| compound | symmetry | theory | result |
|---|---|---|---|
| tetragonal LiBS2 | I-42d | PET-OMat-S+D3(BJ) (machine-learned potential) | cell volume V (16 atoms) 227.9 Å³; volume per atom 14.24 Å³ |
| monoclinic W2SSe3 | P2/m | PBE+D3(BJ) | unit cell volume 231.1 Å³; number of formula units Z 2 |
| tetragonal Ta2CuAl5 | P4/mmm | PET-OMAD-S (machine-learned potential) | unit cell volume (8 atoms) 122.7 Å³ |
| Zr3HfSb2As2 | P-6m2 | PBEsol | conventional cell volume 345.2 Å³; number of atoms in the cell 16; volume per atom 21.57 Å³ |